DFT results

Calculations on Ga [Pnnm, orthorhombic] with r²SCAN yield a cell volume of 115.6 Å³ and a number of atoms in the cell of 6.
With rigid-ion Morse (force field), we obtain for TiSiO4 [Cmmm] a cell volume V (Z = 2) of 112.4 Å³.
With GGA-PBEsol, we obtain for Ag [Fm-3m] a unit-cell volume of 66.58 Å³ and a number of atoms in the cell of 4.
Calculations on B2 RuAl with LAK yield a unit cell volume of 27.28 Å³ and a number of atoms in the cell of 2.
Calculations on PbHfO3 [Cm, monoclinic] with SevenNet-l3i5 (machine-learned potential) yield a unit cell volume of 292.7 Å³, a number of atoms in the cell of 20 and a volume per atom of 14.64 Å³.
With HSE, we obtain for Sr2NF [Fd-3m, cubic] a cell volume of 1211 Å³ and a number of formula units Z of 16.
With rev-vdW-DF2, we obtain for AuGa2 [Fm-3m, cubic] a cell volume V of 235.4 Å³ and a number of atoms in the cell of 12.
With GGA-PBEsol, we obtain for NpCuNO [P4/nmm] a cell volume (Z = 2) of 91.60 Å³.